First-principles data

formula, space group, theory, result
ScHf2InN, No. 123, r2SCAN, energy above hull 106 meV/atom; cohesive energy 5.75 eV/atom; states at Fermi level 0.62 per eV per atom; unenhanced Sommerfeld coefficient 7.30 mJ/(mol K²); density 10.02 g/cm³; formation energy with spin-orbit coupling -0.961 eV/atom
ordered Ta0.8Nb0.2, No. 87, r2SCAN, energy above hull 8 meV/atom; cohesive energy 7.65 eV/atom; states at Fermi level 1.29 per eV per atom; unenhanced Sommerfeld coefficient 3.05 mJ/(mol K²); density 15.04 g/cm³; formation energy with spin-orbit coupling -0.003 eV/atom
FeNb3Te6, No. 182, r2SCAN+rVV10, energy above hull 41 meV/atom; cohesive energy 4.48 eV/atom; states at Fermi level 0.45 per eV per atom; unenhanced Sommerfeld coefficient 10.6 mJ/(mol K²); density 7.44 g/cm³; formation energy with spin-orbit coupling -0.445 eV/atom
Cs5Au2HCl, No. 63, r2SCAN+rVV10, energy above hull 63 meV/atom; cohesive energy 2.36 eV/atom; states at Fermi level 0.44 per eV per atom; unenhanced Sommerfeld coefficient 9.27 mJ/(mol K²); density 5.20 g/cm³; formation energy with spin-orbit coupling -0.653 eV/atom
La3HfSb5, No. 193, r2SCAN+rVV10, energy above hull 0.0 meV/atom; cohesive energy 4.92 eV/atom; states at Fermi level 0.31 per eV per atom; unenhanced Sommerfeld coefficient 6.48 mJ/(mol K²); density 7.85 g/cm³; formation energy with spin-orbit coupling -1.224 eV/atom
CaRhZn, Imma, r2SCAN, energy above hull 0.0 meV/atom; cohesive energy 3.51 eV/atom; states at Fermi level 0.47 per eV per atom; unenhanced Sommerfeld coefficient 3.30 mJ/(mol K²); density 6.44 g/cm³
MoRuP, Pnma, r2SCAN, energy above hull 0.0 meV/atom; cohesive energy 5.67 eV/atom; states at Fermi level 0.41 per eV per atom; unenhanced Sommerfeld coefficient 2.88 mJ/(mol K²); density 9.36 g/cm³
BaPrMn2O5, P4/mmm, r2SCAN+U, energy above hull 0.0 meV/atom; states at Fermi level 0.08 per eV per atom; unenhanced Sommerfeld coefficient 1.80 mJ/(mol K²); density 6.30 g/cm³; net moment without 4f moments 0.00 μB per formula unit
La8GeSe3S4, No. 166, r2SCAN+rVV10, energy above hull 12 meV/atom; cohesive energy 5.88 eV/atom; states at Fermi level 0.46 per eV per atom; unenhanced Sommerfeld coefficient 17.4 mJ/(mol K²); density 5.95 g/cm³
CeTh3Bi4, Cmmm, r2SCAN+rVV10, energy above hull 8 meV/atom; cohesive energy 5.05 eV/atom; states at Fermi level 0.71 per eV per atom; unenhanced Sommerfeld coefficient 13.28 mJ/(mol K²); density 10.2 g/cm³
ordered VMnCoGe0.5Si0.5, No. 115, r2SCAN, energy above hull 145 meV/atom; cohesive energy 4.50 eV/atom; states at Fermi level 0.47 per eV per atom; unenhanced Sommerfeld coefficient 4.48 mJ/(mol K²); density 7.81 g/cm³
ZrCu2Ga3, No. 65, r2SCAN, energy above hull 99 meV/atom; cohesive energy 3.96 eV/atom; states at Fermi level 0.32 per eV per atom; unenhanced Sommerfeld coefficient 4.56 mJ/(mol K²); density 7.78 g/cm³
La3AlSn3, No. 12, r2SCAN, energy above hull 28 meV/atom; cohesive energy 4.39 eV/atom; states at Fermi level 0.70 per eV per atom; unenhanced Sommerfeld coefficient 11.55 mJ/(mol K²); density 6.40 g/cm³; formation energy with spin-orbit coupling -0.796 eV/atom
Rh5Zn2GaB2, No. 127, r2SCAN, energy above hull 31 meV/atom; cohesive energy 5.06 eV/atom; states at Fermi level 0.24 per eV per atom; unenhanced Sommerfeld coefficient 5.6 mJ/(mol K²); density 9.92 g/cm³
Ac2CuNiO6, Fm-3m, r2SCAN+U, energy above hull 24 meV/atom; states at Fermi level 0.19 per eV per atom; unenhanced Sommerfeld coefficient 4.4 mJ/(mol K²); density 9.35 g/cm³; formation energy with spin-orbit coupling -2.394 eV/atom
Ta14WIr, No. 65, r2SCAN, energy above hull 23 meV/atom; cohesive energy 8.04 eV/atom; states at Fermi level 0.88 per eV per atom; unenhanced Sommerfeld coefficient 33.1 mJ/(mol K²); density 17.21 g/cm³; formation energy with spin-orbit coupling -0.137 eV/atom
La3SnO, No. 44, r2SCAN+rVV10, energy above hull 86 meV/atom; cohesive energy 5.44 eV/atom; states at Fermi level 0.82 per eV per atom; unenhanced Sommerfeld coefficient 9.70 mJ/(mol K²); density 6.57 g/cm³; formation energy with spin-orbit coupling -1.639 eV/atom
PaRu3, No. 221, r2SCAN, energy above hull 0.0 meV/atom; cohesive energy 6.69 eV/atom; states at Fermi level 1.01 per eV per atom; unenhanced Sommerfeld coefficient 9.48 mJ/(mol K²); density 13.71 g/cm³; formation energy with spin-orbit coupling -0.399 eV/atom
AuSc4Se3, No. 13, r2SCAN, energy above hull 38 meV/atom; cohesive energy 4.94 eV/atom; states at Fermi level 0.52 per eV per atom; unenhanced Sommerfeld coefficient 9.84 mJ/(mol K²); density 6.12 g/cm³; formation energy with spin-orbit coupling -1.568 eV/atom
Zn2Ga5, No. 166, r2SCAN, energy above hull 105 meV/atom; cohesive energy 2.34 eV/atom; states at Fermi level 0.34 per eV per atom; unenhanced Sommerfeld coefficient 5.60 mJ/(mol K²); density 6.32 g/cm³
HfCuSi, No. 139, r2SCAN, energy above hull 0.0 meV/atom; cohesive energy 5.62 eV/atom; states at Fermi level 0.28 per eV per atom; unenhanced Sommerfeld coefficient 1.98 mJ/(mol K²); density 9.89 g/cm³; formation energy with spin-orbit coupling -0.640 eV/atom
Zr3Ti3Ge2Si, No. 189, r2SCAN, energy above hull 0.0 meV/atom; cohesive energy 5.69 eV/atom; states at Fermi level 0.53 per eV per atom; unenhanced Sommerfeld coefficient 11.34 mJ/(mol K²); density 6.07 g/cm³
Ra3Mg2As4, C2/m, r2SCAN+rVV10, energy above hull 4 meV/atom; cohesive energy 3.43 eV/atom; states at Fermi level 0.04 per eV per atom; unenhanced Sommerfeld coefficient 0.90 mJ/(mol K²); density 6.07 g/cm³; formation energy with spin-orbit coupling -1.112 eV/atom
Zr3TiZn8, R3m, r2SCAN, energy above hull 2 meV/atom; cohesive energy 3.15 eV/atom; states at Fermi level 0.43 per eV per atom; unenhanced Sommerfeld coefficient 12.1 mJ/(mol K²); density 7.24 g/cm³